First-principles data

At the r²SCAN level, the lanthanum zinc ruthenium oxide La2ZnRuO6 in R-3 shows a mean spins with what they induce (Ru) of 2 μB.